{"compound": "P63/mmc V2GaC(10-10) on F-43m ScNiSb(110)", "method": "r2SCAN+rVV10", "remark": "this method failed a lab check: work of separation", "work of separation [J/m²]": 1.71}
{"compound": "film of rhombohedral NaScO2(0001) on trigonal SnS2(0001)", "method": "r2SCAN+rVV10", "work of separation [J/m²]": 0.462, "shortest distance across [Å]": 2.96, "interface dipole [eV]": -3.13}
{"compound": "P4/nmm BaHCl(001) on F-43m GaAs(110)", "method": "r2SCAN+rVV10", "work of separation [J/m²]": 0.197, "shortest distance across [Å]": 3.34, "interface dipole [eV]": 0.00417}
{"compound": "film of L-Mg2NF(001) on cubic ZrOS(100)", "method": "r2SCAN+rVV10", "work of separation [J/m²]": 2.00, "shortest distance across [Å]": 1.96, "interface dipole [eV]": -1.50}